Simulation summary

Within r²SCAN shifted to the HSE06 gap, ZnAu2F12 (C2/c) is found to have an onset of direct absorption at 1 per μm of 4.16 eV, a calculated onset above band gap of 0.15 eV, an onset of direct absorption at 10 per μm of 4.38 eV, a direct absorption at 589 nm of 0.00 per μm and an efficiency of an ideal solar cell 0.5 μm thick by direct absorption of 0.0 %.

Within r²SCAN shifted to the HSE06 gap, orthorhombic BaHAsO₄·H₂O (No. 61) is found to have an onset of direct absorption at 1 per μm of 6.59 eV, a calculated onset above band gap of 0.43 eV, an onset of direct absorption at 10 per μm of 7.23 eV, a direct absorption at 589 nm of 0.00 per μm and an efficiency of an ideal solar cell 0.5 μm thick by direct absorption of 0.0 %.

Within r²SCAN shifted to the HSE06 gap, triclinic Sn₃In₄O₁₂ (No. 1) is found to have an onset of direct absorption at 1 per μm of 3.15 eV, a calculated onset above band gap of 0.40 eV, an onset of direct absorption at 10 per μm of 4.11 eV, a direct absorption at 589 nm of 0.00 per μm and an efficiency of an ideal solar cell 0.5 μm thick by direct absorption of 3.9 %.

Within r²SCAN+rVV10 shifted to the HSE06 gap, monoclinic C₄H₄CdN₆S₄ (No. 15) is found to have an onset of direct absorption at 1 per μm of 3.91 eV, a calculated onset above band gap of 0.28 eV, an onset of direct absorption at 10 per μm of 4.12 eV, a direct absorption at 589 nm of 0.00 per μm and an efficiency of an ideal solar cell 0.5 μm thick by direct absorption of 0.2 %.

orthorhombic Ag₂CsBr₃ (No. 63) was studied in r²SCAN+rVV10 shifted to the HSE06 gap, where its onset of direct absorption at 1 per μm equals 3.39 eV, its calculated onset above band gap equals 0.08 eV, its onset of direct absorption at 10 per μm equals 4.20 eV, its direct absorption at 589 nm equals 0.00 per μm and its efficiency of an ideal solar cell 0.5 μm thick by direct absorption equals 1.8 %.

triclinic C₂₀H₁₅N₃O (No. 2) was studied in r²SCAN+rVV10 shifted to the HSE06 gap, where its onset of direct absorption at 1 per μm equals 3.80 eV, its calculated onset above band gap equals 0.05 eV, its onset of direct absorption at 10 per μm equals 4.16 eV, its direct absorption at 589 nm equals 0.00 per μm and its efficiency of an ideal solar cell 0.5 μm thick by direct absorption equals 0.3 %.

Within r²SCAN shifted to the HSE06 gap, hexagonal Ca₇H₁₂Br₂ (No. 174) is found to have an onset of direct absorption at 1 per μm of 4.92 eV, a calculated onset above band gap of 0.26 eV, an onset of direct absorption at 10 per μm of 5.11 eV, a direct absorption at 589 nm of 0.00 per μm and an efficiency of an ideal solar cell 0.5 μm thick by direct absorption of 0.0 %.

Within r²SCAN shifted to the HSE06 gap, orthorhombic Al₂Ca₃N₄ (No. 52) is found to have an onset of direct absorption at 1 per μm of 4.03 eV, a calculated onset above band gap of 0.40 eV, an onset of direct absorption at 10 per μm of 4.43 eV, a direct absorption at 589 nm of 0.00 per μm and an efficiency of an ideal solar cell 0.5 μm thick by direct absorption of 0.0 %.